Computed values

Ni2AsTe2 (P63/mmc)
functional: r2SCAN+rVV10
density of states at the Fermi energy including spin-orbit interaction: 0.56 per eV per atom

Y2AlSn2 (Immm)
functional: r2SCAN meta-GGA
density of states at the Fermi energy including spin-orbit interaction: 0.49 per eV per atom

TaRu (Pmma)
functional: r2SCAN meta-GGA
density of states at the Fermi energy including spin-orbit interaction: 0.46 per eV per atom
cohesive energy per atom with spin-orbit coupling (SOC): 7.22 eV atom⁻¹

Sc8Sn (I4/mmm)
functional: r2SCAN meta-GGA
density of states at the Fermi energy including spin-orbit interaction: 1.19 per eV per atom

BiNiPoO6 (P-31c)
functional: r2SCAN+U
density of states at the Fermi energy including spin-orbit interaction: 0.05 per eV per atom

Pd13Sb2 (P-1)
functional: r2SCAN meta-GGA
density of states at the Fermi energy including spin-orbit interaction: 0.57 per eV per atom

SrZrSb2 (R-3m)
functional: r2SCAN+rVV10
density of states at the Fermi energy including spin-orbit interaction: 0.19 per eV per atom

Mg4Ir2SnSi (P-6m2)
functional: r2SCAN meta-GGA
density of states at the Fermi energy including spin-orbit interaction: 0.32 per eV per atom

Ta3CoAl2C (Fd-3m)
functional: r2SCAN meta-GGA
density of states at the Fermi energy including spin-orbit interaction: 0.37 per eV per atom
cohesive energy per atom with spin-orbit coupling (SOC): 6.61 eV atom⁻¹

HgIn2F2 (I4/mmm)
functional: r2SCAN meta-GGA
density of states at the Fermi energy including spin-orbit interaction: 0.08 per eV per atom

ZrPt3Al2 (P63/mmc)
functional: r2SCAN meta-GGA
density of states at the Fermi energy including spin-orbit interaction: 0.33 per eV per atom
cohesive energy per atom with spin-orbit coupling (SOC): 5.86 eV atom⁻¹

KAg2IrBr8 (P-1)
functional: r2SCAN+rVV10
density of states at the Fermi energy including spin-orbit interaction: 0.51 per eV per atom

Ag5Ge2Te7 (C2)
functional: r2SCAN+rVV10
density of states at the Fermi energy including spin-orbit interaction: 0.35 per eV per atom

W3CoB3 (Cmcm)
functional: r2SCAN meta-GGA
density of states at the Fermi energy including spin-orbit interaction: 0.37 per eV per atom
cohesive energy per atom with spin-orbit coupling (SOC): 6.98 eV atom⁻¹

AgAu14Al (P4/mmm)
functional: r2SCAN meta-GGA
density of states at the Fermi energy including spin-orbit interaction: 0.34 per eV per atom

NaHg6Tl (P4/mmm)
functional: r2SCAN meta-GGA
density of states at the Fermi energy including spin-orbit interaction: 0.31 per eV per atom